| crystal | space group | theory | result |
|---|---|---|---|
| Y3Pd3Cu | #44 | DFT (r2SCAN) | 4d-projected electron count per Y site in the occupied bands 1.9; band center ε_4d − E_F of occupied Y states -2.35 eV; 4d-projected electron count per Pd site in the occupied bands 9.3; band center ε_4d − E_F of occupied Pd states -3.40 eV; 3d-projected electron count per Cu site in the occupied bands 9.7; band center ε_3d − E_F of occupied Cu states -3.07 eV |
| K2TcBr6 | #225 | r²SCAN+rVV10 | 3p-projected electron count per K site in the occupied bands 6.0; mean energy of the filled potassium 3p states measured from the valence band edge -12.47 eV; 4d-projected electron count per Tc site in the occupied bands 5.3; mean energy of the filled technetium 4d states measured from the valence band edge -2.70 eV; 4p-projected electron count per Br site in the occupied bands 5.4; mean energy of the filled bromine 4p states measured from the valence band edge -1.74 eV |
| LaMoO4 | #125 | r²SCAN+U | 2p-projected electron count per O site in the occupied bands 4.8; mean energy of the filled oxygen 2p states measured from the valence band edge -4.34 eV |
| Co6AlSi | P4/mmm | DFT (r2SCAN) | 3d-projected electron count per Co site in the occupied bands 7.8; band center ε_3d − E_F of occupied Co states -2.76 eV; 3p-projected electron count per Al site in the occupied bands 2.7; band center ε_3p − E_F of occupied Al states -4.20 eV; 3p-projected electron count per Si site in the occupied bands 3.2; band center ε_3p − E_F of occupied Si states -4.91 eV |